| Crystal | Symmetry | Functional | Result | measured |
|---|---|---|---|---|
| PtCo2 | I4_1/amd | r²SCAN | shear modulus μ 95.0 GPa; elastic modulus 250 GPa; Poisson's coefficient ν 0.31; D_calc 13.8 g/cm³; hydrostatic bulk modulus 223 GPa; universal anisotropy index (5G_V/G_R + K_V/K_R − 6) 1.1 | - |
| Ga6RhLa | P4/mmm | r²SCAN | shear modulus μ 40.2 GPa; elastic modulus 106 GPa; Poisson's coefficient ν 0.31; D_calc 7.32 g/cm³; hydrostatic bulk modulus 93.5 GPa; universal anisotropy index (5G_V/G_R + K_V/K_R − 6) 0.07 | - |
| ordered Ta0.8Nb0.2 | I4/m | r²SCAN | shear modulus μ 59.0 GPa; elastic modulus 161 GPa; Poisson's coefficient ν 0.36; D_calc 15 g/cm³; hydrostatic bulk modulus 198 GPa; universal anisotropy index (5G_V/G_R + K_V/K_R − 6) 0.02 | - |
| Pt2Cu3 | C2/m | r²SCAN | shear modulus μ 55.0 GPa; elastic modulus 151 GPa; Poisson's coefficient ν 0.38; D_calc 14.6 g/cm³; hydrostatic bulk modulus 203 GPa; universal anisotropy index (5G_V/G_R + K_V/K_R − 6) 1.3 | - |
| Nb3P | I-4 | r²SCAN | shear modulus μ 77.7 GPa; elastic modulus 207 GPa; Poisson's coefficient ν 0.33; D_calc 7.80 g/cm³; hydrostatic bulk modulus 205 GPa; universal anisotropy index (5G_V/G_R + K_V/K_R − 6) 0.28 | Nb3P (P42/n): density 7.875 g/cm³ (X-ray) |
| Sc5W2AlB8C2 | P-6m2 | r²SCAN+rVV10 | shear modulus μ 166 GPa; elastic modulus 393 GPa | - |
| Mn6Ta3Ti3Ge5Si | P-62m | r²SCAN | shear modulus μ 90 GPa; elastic modulus 223 GPa | - |
| PdCo3N | Pm-3m | r²SCAN | shear modulus μ 86 GPa | - |
| ordered FeGa0.5Al0.5 | Pmmm | r²SCAN | shear modulus μ 70 GPa | - |
| YbLaSe3 | Cmcm | r²SCAN+rVV10 | shear modulus μ 27.0 GPa; elastic modulus 71.0 GPa; Poisson's coefficient ν 0.31; D_calc 6.81 g/cm³; hydrostatic bulk modulus 62.7 GPa; universal anisotropy index (5G_V/G_R + K_V/K_R − 6) 0.64 | - |
| Cu2MgSi | Fm-3m | r²SCAN | shear modulus μ 18 GPa; elastic modulus 53 GPa | - |
| Ta2CP | P6_3/mmc | r²SCAN | shear modulus μ 154 GPa; elastic modulus 383 GPa | - |
| ScCoBi | F-43m | r²SCAN | shear modulus μ 51.8 GPa; elastic modulus 129 GPa; Poisson's coefficient ν 0.24; D_calc 8.52 g/cm³; hydrostatic bulk modulus 83.9 GPa; universal anisotropy index (5G_V/G_R + K_V/K_R − 6) 0.04 | - |
| Co2FeSc | R-3m | r²SCAN | shear modulus μ 56 GPa; elastic modulus 149 GPa | - |
| ZrCuF6 | P-1 | r²SCAN | shear modulus μ 18.8 GPa; elastic modulus 39.4 GPa; Poisson's coefficient ν 0.05; D_calc 3.90 g/cm³; hydrostatic bulk modulus 9.4 GPa; universal anisotropy index (5G_V/G_R + K_V/K_R − 6) 4.4 | - |
| Cu2CaSr2TlO7 | P4/mmm | r²SCAN | shear modulus μ 65.9 GPa; elastic modulus 169 GPa; Poisson's coefficient ν 0.28; D_calc 6.46 g/cm³; hydrostatic bulk modulus 127 GPa; universal anisotropy index (5G_V/G_R + K_V/K_R − 6) 0.12 | - |